r2SCAN run on wolframite-type InVO4, +1.5% (001) biaxial strain finished: E(ε) − E(0) = 4.183 meV atom⁻¹, mean biaxial stress (tension positive) = 3.965 GPa
HSE06 run on TlThF5 (#14) finished: calculated min. direct gap = 5.91 eV, calculated band gap with SOC = 5.61 eV, calculated minimum direct band gap with spin-orbit coupling = 5.65 eV